First-principles data

Within mBEEF, Ta2HfB6 (P6/mmm, No. 191) is found to have a unit cell volume (9 atoms) of 82.49 Å³.
PbCdTe2 (R-3m, No. 166) was studied in PET-MAD-S 1.6 (machine-learned potential), where its unit cell volume (hexagonal axes) equals 377.4 Å³, its number of formula units Z equals 3 and its volume per atom equals 31.45 Å³.